orthorhombic ordered TaGa0.5Al0.5 (Pmmm, #47); GGA-PBEsol; conventional cell volume 65.16 Å³; number of atoms in the cell 4; volume per atom 16.29 Å³
UNTe (P4/nmm); r²SCAN; volume of the conventional unit cell 141.4 Å³; number of atoms in the cell 6
Hf5SSe8Te (Cm); rVV10; cell volume (30 atoms) 786.5 Å³; volume per atom 26.22 Å³
orthorhombic Ni2CoIn3 (Cmmm, #65); LDA; unit cell volume (12 atoms) 194.5 Å³; volume per atom 16.21 Å³
tetragonal GaGe2Sb (I-42d, #122); r2SCAN+rVV10; conventional cell volume (Z = 4) 411.0 Å³; volume per atom 25.69 Å³
DyNiO3 (Pnma); GGA-PBE; volume of the unit cell 215.2 Å³; number of atoms in the cell 20
tetragonal CuAgSn (P4/nmm, #129); GGA-PBEsol; unit cell volume (6 atoms) 114.6 Å³
cubic Rb2InWF6 (Fm-3m, #225); r2SCAN+U; conventional cell volume (40 atoms) 791.2 Å³; volume per atom 19.78 Å³
hexagonal Ti3Al (P6_3/mmc, #194); r²SCAN; conventional cell volume 132.4 Å³; number of formula units Z 2
rhombohedral Rh2PtCuAl4 (R-3m, #166); LDA; cell volume V (hexagonal axes) 314.9 Å³; number of atoms in the cell 24
monoclinic Mg2Ta3O8 (C2/m, #12); MACE-MPA-0 (machine-learned potential); unit cell volume (26 atoms) 307.8 Å³
ScAlO3 (Cm); GGA-PBEsol; cell volume 222.4 Å³; number of atoms in the cell 20
monoclinic Ru2O3 (C2/c, #15); GFN1-xTB (tight binding); unit-cell volume 221.8 Å³; number of formula units Z 4
monoclinic Pt2Ni3 (C2/m, #12); MEAM (force field); unit-cell volume (Z = 2) 126.1 Å³
FeRuIr6 (Cmmm); GGA-PBEsol (remark: not the ground state); unit cell volume (16 atoms) 218.0 Å³
monoclinic Th2Re2Si2C (C2/m, #12); r²SCAN; volume of the unit cell (14 atoms) 259.6 Å³; volume per atom 18.54 Å³
cubic TiAuZn2 (F-43m, #216); PET-OMat-S (machine-learned potential); cell volume V 252.5 Å³; number of formula units Z 4; volume per atom 15.78 Å³
tetragonal YAgCr2O8 (I-4m2, #119); r²SCAN; cell volume V 320.4 Å³; number of formula units Z 2; volume per atom 13.35 Å³
AgCrS2 (R3m); MACE-MPA-0 (machine-learned potential); unit cell volume (hexagonal axes) 225.2 Å³; number of formula units Z 3
Pt3TeO6 (R3); r²SCAN; conventional cell volume (hexagonal axes, Z = 3) 399.5 Å³
monoclinic CaAl5P3 (P2_1/m, #11); r²SCAN; cell volume V 1466 Å³; number of atoms in the cell 72
cubic Sr(IO3)2 (Pa-3, #205); r²SCAN; unit cell volume (Z = 4) 779.0 Å³
orthorhombic Nb3SiTe6 (Pnma, #62); r2SCAN+rVV10; volume of the conventional unit cell 1046 Å³; number of formula units Z 4
tetragonal BiF5 (I4/m, #87); r2SCAN+D3(BJ); cell volume V 173.4 Å³; number of atoms in the cell 12